At the SOGGA level, tetragonal Sn<sub>6</sub>Ir<sub>4</sub>Zr(001) surface in I-42m (9.6 Å thick film) shows a work function of 4.52 eV. According to r2SCAN+rVV10, TlMgSbTe3 in P21/m has an energy above hull of 39 meV/atom, a cohesive energy of 2.88 eV/atom, a density of 6.00 g/cm³ and a formation energy with spin-orbit coupling of -0.437 eV/atom.